DFT results

| formula | symmetry | system | method | remark | result |
|---|---|---|---|---|---|
| SnCa₂Se₃ | Immm, #71 | (103) surface, terminated by SnCa2Se3 over SnCa2Se3, from the bulk band edges | HSE | - | surface ionisation energy 4.08 eV |
| K₄Ru(NO₂)₆ (potassium hexanitroruthenate(II)) | R3̄, #148 | - | r²SCAN | - | shear modulus G 11.8 GPa; elastic modulus 29.5 GPa; Poisson's coefficient ν 0.25; crystal density 2.51 g/cm3; K 19.9 GPa; universal anisotropy index A^U 0.24 |
| InIrLa | P6̄2m, #189 | - | r²SCAN | - | magnitude of e²qQ/h at the In site 101 MHz; highest-frequency In NQR line 16.8 MHz |
| monolayer PbI2 on Cr(110) | - | - | r²SCAN+rVV10 with HSE06 band edges | the sheet didn't stay whole; this method failed a lab check: a barrier's change between two contacts, against spectra | p-type barrier height 1.55 eV |
| TaZrB₄ | P6/mmm, #191 | - | r²SCAN | - | net spin moment 0.00 Bohr magnetons per atom |
| Al₃Sr₃N₅ | P1̄, #2 | - | r²SCAN | - | K0 113 GPa |
| Ca₂RuO₄ (dicalcium ruthenate) | Pbca, #61 | Ru(3d) photoemission peak, reference: ruthenium, in space group 194 | r²SCAN | - | initial-state core-level shift 1.00 eV |
| Cs2Na2HfTe4 | C222 | - | GGA-PBEsol | doubtful | electron effective mass 1.19 mₑ |
| elpasolite SmNaCs₂F₆ | - | - | HSE | 4f levels left out | theoretical smallest direct gap 9.11 eV |
| NH4Ho(SO4)2·H2O | P21/c | - | r²SCAN | 4f levels left out | theoretical VBM–CBM gap 6.39 eV |
| NiSbS (nickel antimony sulfide) | Pmn2₁, #31 | - | r²SCAN | - | Ni-projected spin moment magnitude from a calculation with spin-orbit coupling 0.49 μB; net spin moment with SOC 0.57 μB per formula unit |
| BaAg2SnTe3Se | P1 | - | r²SCAN | - | formation energy per atom -0.71 eV per atom |